First-principles data

Sr4Al2Ir2SbAsO6 (space group P4mm) | r2SCAN meta-GGA | total magnetic moment 0.00 μB per formula unit
CaMgTa2O6 (space group R3) | r2SCAN meta-GGA | total magnetic moment 2.0 μB/formula unit
Pb16PdZr3Ti12O48 (space group Pm) | HSEsol | net magnetic moment per f.u. 0.00 μ_B
Ba2UMnS2O4 (space group I4/mmm) | SOGGA (remark: another spin order may be lower) | net magnetic moment per f.u. 5.0 μ_B
Rb2MnHgCl6 (space group Fm-3m) | GGA-PBEsol (remark: not the ground state) | magnetic moment 5.00 μB per formula unit
Sr3VO4 (space group P2/c) | GGA-PBEsol | net magnetic moment 0.00 μB/formula unit
Fe3Co4Pt3 (space group P3m1) | HSE06 hybrid DFT (remark: another spin order may be lower) | magnetic moment per formula unit 17.89 μB
Ni2MnTe3 (space group P21/m) | r2SCAN meta-GGA (remark: the magnetic order is undecided) | magnetic moment 0.00 μB per formula unit
SrCu2Ge2 (space group I4/mmm) | r2SCAN meta-GGA | magnetic moment 0.00 μB per formula unit
Ti3MoFe4 (space group Im-3m) | r2SCAN meta-GGA | total magnetic moment 3.34 μB per formula unit
Sc3PbO (space group Pm-3m) | r2SCAN meta-GGA | magnetic moment 0.00 μB/formula unit
CrTi2O6 (space group P42/mnm) | r2SCAN+U | total spin moment 2.00 μB/formula unit
Al14Sb17 (space group R3m) | r2SCAN+rVV10 | magnetic moment 0.00 μB per formula unit
YPtAs-type BaPtAs (space group P63/mmc) | r2SCAN+rVV10 | total magnetic moment 0.00 μB/formula unit
Sc2Rh3Si5 (space group C2/c) | r2SCAN meta-GGA | net moment 0.00 μB/formula unit
ErNiPb (space group F-43m) | GGA-PBEsol (remark: 4f moments left out) | net moment per formula unit 0.00 μB
Ni3Mn3V4O16 (space group C2221) | r2SCAN+U (remark: the magnetic order is undecided) | magnetic moment 11.00 μB per formula unit
PbHg2O4 (space group Pbam) | HSE06 hybrid DFT | net magnetic moment per f.u. 0.00 μ_B
NaSnN (space group P63mc) | HSEsol | total magnetic moment 0.00 μB per formula unit
CoNi2Ag3 (space group Cm) | GGA-PBEsol (remark: another spin order may be lower) | total magnetic moment 2.57 μB per formula unit
Ag4SbPS6 (space group Cm) | r2SCAN meta-GGA | M_tot 0.00 μB per formula unit
Ba7NiIn2 (space group Imm2) | r2SCAN meta-GGA | total spin moment 0.00 μB per formula unit
Th2PtH4 (space group I4/mcm) | r2SCAN meta-GGA | total spin moment 0.00 μB/formula unit
Sr2YbNbO6 (space group P21/c) | r2SCAN meta-GGA | total magnetic moment 0.00 μB per formula unit
KBiMo2O8 (space group I222) | r2SCAN meta-GGA | total spin moment 0.00 μB per formula unit
NbV2MoSe6 (space group R3) | GGA-PBE (remark: doubtful; another spin order may be lower) | net magnetic moment per f.u. 2.09 μ_B
TiVO4 (space group C2/m) | r2SCAN meta-GGA | net magnetic moment 1.00 μB/formula unit
Ca2CoAl3O8 (space group P21) | PBE+U | net magnetic moment per f.u. 0.00 μ_B
Na5CuPoO2 (space group P4/mmm) | r2SCAN meta-GGA | magnetic moment 0.00 μB per formula unit
HfTiI6 (space group C2/m) | r2SCAN+U+rVV10 | total magnetic moment 0.00 μB/formula unit
BaCa23Sn4O32 (space group Cmmm) | r2SCANh | net magnetic moment 0.00 μB/formula unit
CsGdNiO3 (space group Cmcm) | r2SCAN+U | net magnetic moment per f.u. 0.00 μ_B